DFT results

PET-MAD-S 1.6 (machine-learned potential) gives Y3BiCl12 in Im-3m a unit cell volume of 1197 Å³, a number of atoms in the cell of 32 and a volume per atom of 37.41 Å³.

r²SCAN+rVV10 predicts that Bi1 O6 Sc3 in P21/c has a conventional cell volume (Z = 8) of 1007 Å³.

r²SCAN+D4 predicts that TiZn2 in R3m has a cell volume (hexagonal axes, Z = 3) of 134.1 Å³.

r2SCAN gives Ge1 Ni3 Si5 in P3m1 a volume of the unit cell of 120.6 Å³, a number of atoms in the cell of 9 and a volume per atom of 13.40 Å³.

r2SCAN predicts that low-temperature Mn4Al11 has a volume of the unit cell of 213.5 Å³ and a number of formula units Z of 1.

r²SCAN+rVV10 gives RbCmPo2 in R-3m a unit cell volume (hexagonal axes) of 486.5 Å³ and a number of atoms in the cell of 12.

r²SCAN+rVV10 gives F6 Lu1 Tl1 in P-6m2 a unit cell volume (8 atoms) of 89.28 Å³.

MACE-MPA-0 (machine-learned potential) predicts that Ag1 Si1 Y1 in P-62m has a cell volume V of 182.2 Å³, a number of formula units Z of 3 and a volume per atom of 20.25 Å³.

r²SCAN+U gives Ca6 Mn1 O8 Zn1 in P4/mmm a volume of the conventional unit cell of 207.2 Å³ and a number of formula units Z of 1.

r2SCAN predicts that Li2 Pt3 in R-3m has a volume of the conventional unit cell (hexagonal axes) of 210.6 Å³ and a number of formula units Z of 3.

r²SCAN+rVV10 gives Np1 Pd1 Te3 Tl1 in P21/m a volume of the conventional unit cell of 385.0 Å³ and a number of formula units Z of 2.

r²SCAN+D3(BJ) predicts that SbH in P21/m has a cell volume V (Z = 2) of 83.35 Å³.

r2SCAN predicts that Pb2HgSSe2 in P3m1 has a volume of the unit cell (Z = 1) of 206.8 Å³ and a volume per atom of 34.47 Å³.

PBEsol gives B2 BeCu a cell volume (2 atoms) of 18.88 Å³ and a volume per atom of 9.438 Å³.

HSE06+D3 gives MnBrCl in P3m1 a unit-cell volume (3 atoms) of 71.76 Å³ and a volume per atom of 23.92 Å³.

PBEsol gives indium in I-43d a conventional cell volume of 308.9 Å³ and a number of atoms in the cell of 12.

r2SCAN predicts that Cu7 O12 Sr1 in Im-3 has a cell volume of 384.3 Å³, a number of atoms in the cell of 40 and a volume per atom of 9.609 Å³.

Stillinger-Weber (force field) gives S1 Te4 Zn5 in I-4 a conventional cell volume of 530.1 Å³ and a number of formula units Z of 2.

MACE-MPA-0 (machine-learned potential) predicts that Hf1 O6 Pb2 Ru1 in P4/mmm has a volume of the conventional unit cell (10 atoms) of 135.9 Å³.

WC gives SbTaO4 in I41/a a conventional cell volume of 304.3 Å³, a number of atoms in the cell of 24 and a volume per atom of 12.68 Å³.

r2SCAN predicts that Ir2 La1 Nb2 in Fmmm has a volume of the conventional unit cell (Z = 4) of 425.3 Å³.

r2SCAN gives Ca2 Hg1 Mg1 S4 in P-3m1 a cell volume V of 191.2 Å³ and a number of formula units Z of 1.

HSE06+D3 gives Ni3TeO6 in R3 (remark: D3 may have made this false) a unit-cell volume (hexagonal axes, 30 atoms) of 305.1 Å³.

PBEsol predicts that Co1 Cu1 Ni2 in P-6m2 has a volume of the conventional unit cell (Z = 1) of 42.49 Å³.